Calculated properties

With DFT-r2SCAN, we obtain for ScAu in Pm-3m a states at the Fermi level per eV per atom of its element (Sc 3d) of 0.74 and a states at the Fermi level per eV per atom of its element (Au 5d) of 0.090.
Calculations on Ir2CrGa in I4/mmm with DFT-r2SCAN yield a states at the Fermi level per eV per atom of its element (Ir 5d) of 0.27, a states at the Fermi level per eV per atom of its element (Cr 3d) of 0.39, a states at the Fermi level per eV per atom of its element (Ga 4s) of 0.015 and a states at the Fermi level per eV per atom of its element (Ga 4p) of 0.12.
With r2SCAN+rVV10, we obtain for TlCu3Te3 (thallium copper telluride) in R-3, rhombohedral a states at the Fermi level per eV per atom of its element (Tl 6s) of 0.12, a states at the Fermi level per eV per atom of its element (Tl 6p) of 0.13, a states at the Fermi level per eV per atom of its element (Cu 3d) of 0.39, a states at the Fermi level per eV per atom of its element (Te 5s) of 0.010 and a states at the Fermi level per eV per atom of its element (Te 5p) of 0.94.